Simulation summary

Calculations on As1 Au1 Bi2 (space group No. 160) with r²SCAN+rVV10 yield a permittivity at 633 nm (ε1) of -27 and a permittivity at 633 nm (ε2) of 30.